Simulation summary

According to r2SCAN+rVV10, ZrTe2S6 (space group C2/m, No. 12) has a Zr–S nearest-neighbor distance of 2.57 Å and a Te–S nearest-neighbor distance of 2.61 Å.
According to r²SCAN, Ca4Pd2AgAu (space group R-3m) has a per-atom electron population of the occupied Pd(4d) states of 9.7, a barycentre of the filled part of the Pd 4d band referenced to the Fermi energy of -2.76 eV, a per-atom electron population of the occupied Ag(4d) states of 9.9, a barycentre of the filled part of the Ag 4d band referenced to the Fermi energy of -5.24 eV, a per-atom electron population of the occupied Au(5d) states of 9.8 and a barycentre of the filled part of the Au 5d band referenced to the Fermi energy of -4.95 eV.